First-principles data

r²SCAN+rVV10 run on a-B-H (38 at.% H, balance B, mass density 1.888 g cm⁻³) (remark: a learned potential made the glass) finished: Young's modulus = 182.025 GPa, mean coordination = 6.198, mean bond length = 1.763 Å, formation energy = 0.084 eV/atom, pressure = 13.952 GPa
r²SCAN+rVV10 run on a-Si–C (36 at.% Si and 64 at.% C, mass density 2.152 g cm⁻³) (remark: a learned potential made the glass) finished: Young's modulus = 160.194 GPa, mean bond length = 1.808 Å, formation energy = 0.504 eV/atom, pressure = -3.782 GPa
r²SCAN+rVV10 run on a-Si-H-N-B (13 at.% H, 12 at.% N and 7 at.% B, balance Si, mass density 2.071 g cm⁻³) (remark: a learned potential made the glass) finished: Young's modulus = 94.181 GPa, mean coordination = 3.787, mean bond length = 2.202 Å, formation energy = 0.038 eV/atom, pressure = -2.553 GPa